Simulation summary

r²SCAN+U predicts that CdFe4V2O12 (space group R3m, No. 160) has a unit cell volume (hexagonal axes) of 696.0 Å³, a number of atoms in the cell of 57 and a volume per atom of 12.21 Å³.
r²SCANh gives ZnPCl (space group P63/mmc) a volume of the unit cell (18 atoms) of 383.2 Å³.
r²SCAN+rVV10 gives Lu2SnTe4 (space group Fd-3m, No. 227) a unit cell volume (Z = 8) of 2030 Å³ and a volume per atom of 36.25 Å³.
r²SCAN+rVV10 gives BaYb2Se4 (space group Pnma) a cell volume of 784.8 Å³ and a number of formula units Z of 4.
SOGGA predicts that HfZr3Ti3In (space group P3m1, No. 156) has a volume of the conventional unit cell of 317.2 Å³ and a number of formula units Z of 2.
MACE-MPA-0 (machine-learned potential) predicts that Pd5Pt (space group P4/mmm, No. 123) has a cell volume (6 atoms) of 92.90 Å³ and a volume per atom of 15.48 Å³.
SevenNet-l3i5 (machine-learned potential) gives Hf3As2 (space group C2/m, No. 12) a cell volume V of 391.2 Å³ and a number of formula units Z of 4.
r²SCAN+D4 predicts that YSCl (space group Pmmn, No. 59) has a unit-cell volume of 161.3 Å³ and a number of formula units Z of 2.
r2SCAN gives YPd3S4 (space group Pm-3n) a unit cell volume (16 atoms) of 297.0 Å³.
PET-MAD-S 1.6 (machine-learned potential) predicts that full-Heusler TaRu2Al has a unit cell volume of 232.5 Å³ and a number of atoms in the cell of 16.
r2SCAN gives antiperovskite FeNi3N a conventional cell volume (5 atoms) of 51.90 Å³.
PET-OMat-S (machine-learned potential) gives AgAlB4C4 (space group P2/m, No. 10) a volume of the conventional unit cell (Z = 1) of 95.92 Å³ and a volume per atom of 9.592 Å³.
r2SCAN predicts that YSn2 (space group Cmcm, No. 63) has a volume of the unit cell (12 atoms) of 316.4 Å³ and a volume per atom of 26.37 Å³.
PBEsol gives rocksalt AgCl (space group Fm-3m, No. 225) a unit cell volume (8 atoms) of 161.9 Å³.
r2SCAN gives double perovskite Ba2YNbO6 a conventional cell volume of 605.6 Å³ and a number of formula units Z of 4.
r2SCAN predicts that Ba2Pd4AuGa3 (space group P-4m2, No. 115) has a unit cell volume (10 atoms) of 215.5 Å³.